Q: What does DFT (r2SCAN) give for Ba3NdRu2O9 (No. 194)?
A: The O 2p PDOS per atom integrated over occupied states is 5.0 and the O 2p-band center vs. VBM (occupied states) is -3.29 eV.

Task: estimate the DFT (r2SCAN) result for MgCu2In2 (No. 164).
Answer: Cu 3d PDOS per atom integrated over occupied states 9.8, mean energy of the filled copper 3d states measured from the Fermi level -3.73 eV, In 5s PDOS per atom integrated over occupied states 1.2, mean energy of the filled indium 5s states measured from the Fermi level -6.36 eV, In 5p PDOS per atom integrated over occupied states 2.7 and mean energy of the filled indium 5p states measured from the Fermi level -3.45 eV

Q: What does DFT (r2SCAN) give for Sc2Cd2C (No. 166)?
A: The Sc 3d PDOS per atom integrated over occupied states is 1.8, the Cd 4d PDOS per atom integrated over occupied states is 10, the mean energy of the filled cadmium 4d states measured from the Fermi level is -9.09 eV, the C 2p PDOS per atom integrated over occupied states is 3.5 and the mean energy of the filled carbon 2p states measured from the Fermi level is -2.47 eV.

Q: What does r2SCAN+U give for BiCrO3 (C2/c)?
A: The O 2p PDOS per atom integrated over occupied states is 5.0 and the O 2p-band center vs. VBM (occupied states) is -3.44 eV.

Q: What does DFT (r2SCAN) give for NaAcPdO3 (No. 71)?
A: The Pd 4d PDOS per atom integrated over occupied states is 8.6, the Pd 4d-band center vs. VBM (occupied states) is -2.51 eV, the Ac 6d PDOS per atom integrated over occupied states is 1.1, the Ac 6d-band center vs. VBM (occupied states) is -3.28 eV, the Ac 5f PDOS per atom integrated over occupied states is 0.5 and the Ac 5f-band center vs. VBM (occupied states) is -2.57 eV.

Task: estimate the r2SCAN+U result for FeBPO4(OH)2 (No. 154).
Answer: Fe 3d PDOS per atom integrated over occupied states 6.2, Fe 3d-band center vs. VBM (occupied states) -3.34 eV, H 1s PDOS per atom integrated over occupied states 0.3, H 1s-band center vs. VBM (occupied states) -8.52 eV, B 2p PDOS per atom integrated over occupied states 1.1 and B 2p-band center vs. VBM (occupied states) -8.20 eV

Q: What does DFT (r2SCAN) give for Pd3Cu3In2 (No. 47)?
A: The Pd 4d PDOS per atom integrated over occupied states is 9.4, the mean energy of the filled palladium 4d states measured from the Fermi level is -3.27 eV, the Cu 3d PDOS per atom integrated over occupied states is 9.8, the mean energy of the filled copper 3d states measured from the Fermi level is -2.92 eV, the In 5s PDOS per atom integrated over occupied states is 1.2 and the mean energy of the filled indium 5s states measured from the Fermi level is -6.34 eV.

Task: estimate the DFT (r2SCAN) result for Sr2GaSn3 (Cm).
Answer: Ga 4s PDOS per atom integrated over occupied states 1.2, mean energy of the filled gallium 4s states measured from the Fermi level -6.69 eV, Ga 4p PDOS per atom integrated over occupied states 2.3, mean energy of the filled gallium 4p states measured from the Fermi level -3.34 eV, Sn 5s PDOS per atom integrated over occupied states 1.5 and mean energy of the filled tin 5s states measured from the Fermi level -7.14 eV

Task: estimate the r2SCAN+rVV10 result for BaCaMnSe3 (Cmcm).
Answer: Ba 5p PDOS per atom integrated over occupied states 6.0, Ba 5p-band center vs. VBM (occupied states) -12.58 eV, Mn 3d PDOS per atom integrated over occupied states 5.4, Mn 3d-band center vs. VBM (occupied states) -2.47 eV, Se 4p PDOS per atom integrated over occupied states 5.3 and Se 4p-band center vs. VBM (occupied states) -1.83 eV

Q: What does r2SCAN+rVV10 give for CsTl2SF (No. 11)?
A: The Cs 5p PDOS per atom integrated over occupied states is 5.9, the Cs 5p-band center vs. VBM (occupied states) is -8.21 eV, the Tl 6s PDOS per atom integrated over occupied states is 1.7, the Tl 6s-band center vs. VBM (occupied states) is -4.70 eV, the Tl 6p PDOS per atom integrated over occupied states is 1.0 and the Tl 6p-band center vs. VBM (occupied states) is -2.69 eV.

Q: What does DFT (r2SCAN) give for NiCr2S4 (No. 227)?
A: The Ni 3d PDOS per atom integrated over occupied states is 8.6, the mean energy of the filled nickel 3d states measured from the Fermi level is -2.29 eV, the Cr 3d PDOS per atom integrated over occupied states is 4.7, the mean energy of the filled chromium 3d states measured from the Fermi level is -2.46 eV, the S 3p PDOS per atom integrated over occupied states is 4.7 and the mean energy of the filled sulfur 3p states measured from the Fermi level is -3.65 eV.

Q: What does r2SCAN+U give for NiPd2O2(SeO4) (No. 15)?
A: The Ni 3d PDOS per atom integrated over occupied states is 8.2, the Ni 3d-band center vs. VBM (occupied states) is -3.62 eV, the Pd 4d PDOS per atom integrated over occupied states is 8.1, the Pd 4d-band center vs. VBM (occupied states) is -3.48 eV, the Se 4p PDOS per atom integrated over occupied states is 2.1 and the Se 4p-band center vs. VBM (occupied states) is -6.14 eV.

Task: estimate the DFT (r2SCAN) result for Pd5AuBi2 (No. 51).
Answer: Pd 4d PDOS per atom integrated over occupied states 9.4, mean energy of the filled palladium 4d states measured from the Fermi level -2.59 eV, Au 5d PDOS per atom integrated over occupied states 9.7, mean energy of the filled gold 5d states measured from the Fermi level -4.37 eV, Bi 6s PDOS per atom integrated over occupied states 1.8 and mean energy of the filled bismuth 6s states measured from the Fermi level -11.05 eV

Task: estimate the r2SCAN+rVV10 result for C12H12CoN2O6V2 (No. 2).
Answer: V 3d PDOS per atom integrated over occupied states 3.0, V 3d-band center vs. VBM (occupied states) -4.76 eV, C 2p PDOS per atom integrated over occupied states 2.7, C 2p-band center vs. VBM (occupied states) -5.55 eV, O 2p PDOS per atom integrated over occupied states 4.8 and O 2p-band center vs. VBM (occupied states) -3.92 eV

Task: estimate the DFT (r2SCAN) result for Ta12Sn3As (No. 47).
Answer: Ta 5d PDOS per atom integrated over occupied states 4.1, mean energy of the filled tantalum 5d states measured from the Fermi level -1.96 eV, Sn 5s PDOS per atom integrated over occupied states 1.2, mean energy of the filled tin 5s states measured from the Fermi level -8.69 eV, Sn 5p PDOS per atom integrated over occupied states 3.0 and mean energy of the filled tin 5p states measured from the Fermi level -3.63 eV

Task: estimate the DFT (r2SCAN) result for CeRu2Al10 (No. 63).
Answer: Al 3p PDOS per atom integrated over occupied states 2.1 and mean energy of the filled aluminum 3p states measured from the Fermi level -3.95 eV

Task: estimate the DFT (r2SCAN) result for MgCu14Si (Amm2).
Answer: Cu 3d PDOS per atom integrated over occupied states 9.8, mean energy of the filled copper 3d states measured from the Fermi level -3.13 eV, Si 3p PDOS per atom integrated over occupied states 3.6 and mean energy of the filled silicon 3p states measured from the Fermi level -4.41 eV

Q: What does r2SCAN+U give for Li2PaPuCl8 (P-1)?
A: The Pa 6d PDOS per atom integrated over occupied states is 1.5, the mean energy of the filled protactinium 6d states measured from the Fermi level is -5.82 eV, the Pa 5f PDOS per atom integrated over occupied states is 1.9, the mean energy of the filled protactinium 5f states measured from the Fermi level is -1.63 eV, the Pu 6d PDOS per atom integrated over occupied states is 1.1 and the Pu 5f PDOS per atom integrated over occupied states is 5.7.

Task: estimate the r2SCAN+U result for Cr4Zr3NbF24 (Pm).
Answer: Cr 3d PDOS per atom integrated over occupied states 4.2, Cr 3d-band center vs. VBM (occupied states) -2.02 eV, Zr 4d PDOS per atom integrated over occupied states 1.5, Zr 4d-band center vs. VBM (occupied states) -7.60 eV, Nb 4d PDOS per atom integrated over occupied states 2.5 and Nb 4d-band center vs. VBM (occupied states) -5.46 eV

Q: What does r2SCAN+rVV10 give for Y6CoBi2 (No. 189)?
A: The Y 4d PDOS per atom integrated over occupied states is 2.1, the mean energy of the filled yttrium 4d states measured from the Fermi level is -1.60 eV, the Co 3d PDOS per atom integrated over occupied states is 7.8, the mean energy of the filled cobalt 3d states measured from the Fermi level is -1.78 eV, the Bi 6s PDOS per atom integrated over occupied states is 1.6 and the mean energy of the filled bismuth 6s states measured from the Fermi level is -11.38 eV.

Q: What does DFT (r2SCAN) give for Y2Pd3CuSi4 (P-4m2)?
A: The Si 3p PDOS per atom integrated over occupied states is 3.0 and the mean energy of the filled silicon 3p states measured from the Fermi level is -3.60 eV.

Q: What does DFT (r2SCAN) give for TaMn2Pt3 (No. 123)?
A: The Ta 5d PDOS per atom integrated over occupied states is 4.0, the mean energy of the filled tantalum 5d states measured from the Fermi level is -2.93 eV, the Mn 3d PDOS per atom integrated over occupied states is 5.5, the mean energy of the filled manganese 3d states measured from the Fermi level is -3.46 eV, the Pt 5d PDOS per atom integrated over occupied states is 9.0 and the mean energy of the filled platinum 5d states measured from the Fermi level is -4.01 eV.

Task: estimate the DFT (r2SCAN) result for MgInAlF6 (P312).
Answer: F 2p PDOS per atom integrated over occupied states 5.7 and F 2p-band center vs. VBM (occupied states) -4.37 eV

Task: estimate the DFT (r2SCAN) result for Sc3NiAl2C (Fd-3m).
Answer: C 2p PDOS per atom integrated over occupied states 3.5 and mean energy of the filled carbon 2p states measured from the Fermi level -2.38 eV